We ran HSE06+D3 on F2HfO5Te2 (space group #67) and found that its magnetic moment is 0.00 μB/formula unit.

We ran r2SCAN meta-GGA on BaCuO3Sr (space group #12) and found that its net moment is 0.00 μB per formula unit.

When CuMnNi2 (space group #123) is calculated with r2SCAN meta-GGA, the magnetic moment per formula unit is 4.77 μB.

When GaMg2N4Sb (space group #13) is calculated with r2SCAN+rVV10, the total magnetic moment is 0.00 μB per formula unit.

We ran r2SCAN meta-GGA on GdO24Y15 (space group #5) and found that its total spin moment is 7.00 μB/formula unit.

We ran r2SCAN meta-GGA on As4CaRu4Sr (space group #65) and found that its magnetic moment is 0.00 μB/formula unit.

We ran DFT (PBEsol) on Fe3Ni4Pd (space group #65) (remark: another spin order may be lower) and found that its net moment is 11.01 μB per formula unit.

We ran r2SCAN meta-GGA on AgPt3O6 (space group Cmmm) (remark: the magnetic order is undecided) and found that its magnetic moment is 0.61 μB per formula unit.

We ran r2SCAN meta-GGA on U2RuGa8 (space group P4/mmm) (remark: not the ground state; doubtful) and found that its total magnetic moment is 4.94 μB/formula unit.

We ran r2SCAN+rVV10 on NbRb3S2Se2 (space group #42) and found that its net moment is 0.00 μB/formula unit.

When Ni2Ag3 (space group R-3m) is calculated with TM (remark: another spin order may be lower), the net magnetic moment is 0.58 μB per formula unit.

We ran r2SCAN meta-GGA on CaCu2Ge2 (space group #139) and found that its magnetic moment is 0.00 μB per formula unit.

We ran r2SCAN meta-GGA on Ba4Ni3O10 (space group #64) and found that its net magnetic moment is 0.00 μB per formula unit.

We ran r2SCAN+rVV10 on FeTe2Tl (space group #12) and found that its total magnetic moment is 0.00 μB per formula unit.

When As2NiSrV (space group #119) is calculated with PBEsol+SOC (remark: other calculations of this phase find no net moment), the net magnetic moment is 1.01 μB/formula unit.

We ran r2SCAN meta-GGA on EuF5LiMg (space group #38) (remark: the magnetic order is undecided) and found that its magnetic moment is 7.00 μB per formula unit.

We ran DFT (PBEsol) on Ca2Cu3O6Ru (space group #12) (remark: another spin order may be lower) and found that its net moment is 2.67 μB per formula unit.

We ran r2SCAN meta-GGA on Co2LiTi (space group #225) (remark: the magnetic order is undecided) and found that its total magnetic moment per formula unit is 0.00 μB.

We ran r2SCAN+rVV10 on Ga2MgN8Sb2Zn3 (space group #1) and found that its total spin moment is 0.00 μB per formula unit.

When Gd3InMg2 (space group #65) is calculated with BEEF-vdW (remark: another spin order may be lower), the total spin moment is 22.35 μB per formula unit.

We ran r2SCAN meta-GGA on GaLa3 (space group #221) (remark: the magnetic order is undecided) and found that its magnetic moment per formula unit is 0.43 μB.

We ran r2SCAN+U on BiLi2Ni3O8 (space group #148) and found that its net moment is 3.00 μB/formula unit.

When α-MnMoO4 (space group C2/m) is calculated with r2SCAN+U+rVV10, the total spin moment is 0.00 μB per formula unit.

We ran AM05 on FeO12Pb4RuTa2 (space group #139) (remark: another spin order may be lower) and found that its magnetic moment per formula unit is 6.03 μB.